YScAu4 (C2/m); DFT (r2SCAN); lowest zone-center optical phonon frequency (negative if imaginary) 64.75 1/cm
LuKSe₂ (P3̄m1), +1% isotropic strain within the (101̄0) plane; DFT (r2SCAN); lowest zone-center optical phonon frequency (negative if imaginary) 76.87 1/cm; mean electronic dielectric constant ε_∞ 4.934; mean long-wavelength refractive index 2.221
RbKSeS (P3m1); DFT (PBEsol); lowest zone-center optical phonon frequency (negative if imaginary) 79.35 1/cm; mean electronic dielectric constant ε_∞ 3.531; mean long-wavelength refractive index 1.879
PbAuCl₃ (Pm), keeping the AgPbCl₃ lattice; DFT (r2SCAN); lowest zone-center optical phonon frequency (negative if imaginary) 44.66 1/cm; mean electronic dielectric constant ε_∞ 3.512; mean long-wavelength refractive index 1.874